Calculated properties

DFT-r2SCAN run on NbScS2 [P21/m, No. 11] finished: magnetic moment = 0.00 μ_B/atom
rev-vdW-DF2 run on SnPbO2 [P4mm, No. 99], 2D slab, 3 layers finished: cleaving energy = 0.66 J/m2
HSE06 with spin-orbit coupling run on CsSbS2 [C2/c, No. 15] finished: theoretical bandgap = 2.50 eV
DFT-r2SCAN run on TlSbO3 [P-31c, No. 163] (remark: without LO-TO splitting) finished: highest-frequency Γ mode without LO–TO splitting = 660 cm^-1
PBE+D3(BJ) run on MoWTe4 [Pmn21, No. 31], 2D slab, 2 layers finished: cleaving energy = 0.60 J/m2
DFT-PBE run on Mg2Zn3O5 [R3m], -3% uniaxial strain along [0001], other dimensions held finished: electron effective mass m* = 0.23 mₑ
DFT-r2SCAN run on KLiN2O6 [R-3, No. 148] finished: theoretical bandgap = 3.55 eV
spin-polarised G0W0 from HSE06 (with PBEsol+U's spin-orbit coupling added) run on Co2F3 [R-3c, No. 167], start: HSE06 finished: G0W0(HSE06) quasiparticle gap including SOC = 3.12 eV, exchange splitting of the conduction band minimum from G0W0 on top of HSE06 including spin-orbit coupling = 0.00 eV, energy of the lowest unoccupied d state above the CBM (G0W0 on HSE06, with SOC) = 1.50 eV
r2SCAN+rVV10 run on stannous bromide [Pnma, No. 62] finished: ω_max(Γ) without LO-TO splitting = 181 cm^-1, position of the strongest Raman peak = 146 cm^-1, dS/dΩ of the strongest Raman line with ω > 50 cm⁻¹ = 1761.8 10⁻⁹ per cm and steradian, Raman efficiency summed over all non-longitudinal modes above 50 cm⁻¹ = 4567.2 10⁻⁹ per cm and steradian, area fraction of the most intense Raman band among all bands above 50 cm⁻¹ (excluding longitudinal modes) = 39 %
DFT-PBE run on Pb2Hf5O12 [C2] finished: ρ = 8.71 g/cm^3, signed distance to the hull of all other phases (positive above) = 46 meV atom⁻¹, cohesive energy per atom = 6.89 eV atom⁻¹
DFT-r2SCAN run on AlCuMg [Cmcm, No. 63] finished: ρ = 4.09 g/cm^3, signed distance to the hull of all other phases (positive above) = -14 meV atom⁻¹, cohesive energy per atom = 3.28 eV atom⁻¹, total DOS at the Fermi energy = 0.19 per eV per atom
DFT-PBEsol run on TiAgRhRu [F-43m, No. 216] finished: theoretical bandgap = 0.00 eV
r2SCAN+rVV10 run on Ag2GeP2 [I-42d, No. 122] finished: ρ = 6.13 g/cm^3, cohesive energy per atom = 3.50 eV atom⁻¹, total DOS at the Fermi energy = 0.009 per eV per atom
r2SCAN+rVV10 run on CrPbRb2Cl6 [P-1, No. 2] finished: ρ = 3.81 g/cm^3, signed distance to the hull of all other phases (positive above) = 27 meV atom⁻¹, cohesive energy per atom = 3.45 eV atom⁻¹
DFT-r2SCAN run on Fe4Mn [R-3m, No. 166] finished: site magnetic moment (max.) = 3.42 Bohr magnetons, magnetic polarization J = 2.74 T, absolute value of the spin polarization at EF = 63 %, energy change from FM to the most stable non-FM ordering = 42 meV per magnetic atom
r2SCAN+rVV10 run on platinum monosulfide [P42/m, No. 84] finished: ρ = 11.08 g/cm^3, signed distance to the hull of all other phases (positive above) = 15 meV atom⁻¹, cohesive energy per atom = 5.10 eV atom⁻¹ [measured: PtS (P42/mmc): density 10.04 g/cm³ (298 K), cohesive energy 921 kJ/mol (heats of formation)]
r2SCAN+U run on CrVMoO6 [Pmn21] finished: magnetic moment = 0.56 μ_B/atom
DFT-PBEsol run on GaAlAs2 [R-3m] finished: DOS within ~0.2 eV of EF = 0.503 states/eV per atom, average electron speed at the Fermi level = 7.406 10⁵ m/s, arithmetic mean of the Voigt and Reuss shear moduli = 22.31 GPa, VRH Young's modulus = 61.44 GPa, elastic modulus C11 = 111.1 GPa, elastic modulus C12 = 64.21 GPa
DFT-PBEsol run on Ru2Ge3 [I4/mmm] finished: magnetic moment = 0.17 μ_B/atom
DFT (LDA) run on Fe3CoS2Se2 [Pm] (remark: doubtful: it includes the strain energy of another functional's geometry) finished: E_form = -0.41 eV atom⁻¹
r2SCAN+rVV10 run on HfCuRbTe3 [P21/m, No. 11] finished: bulk modulus B = 25 GPa
r2SCAN+rVV10 run on cadmium thioindate [Fd-3m, No. 227] finished: theoretical bandgap = 1.81 eV [measured: band gap 2.28 eV (300 K, indirect, absorption)]
r2SCAN+rVV10 run on caesium germanium iodide [Pmn21, No. 31] finished: ρ = 4.63 g/cm^3, signed distance to the hull of all other phases (positive above) = -12 meV atom⁻¹, cohesive energy per atom = 2.77 eV atom⁻¹
r2SCAN+rVV10 run on FeSi-type RuSi [P213] finished: magnetic moment = 0.00 μ_B/atom